HSE06 run on Ta2Ni (Fmmm) finished: conventional cell volume = 184.8 Å³, number of atoms in the cell = 12, volume per atom = 15.40 Å³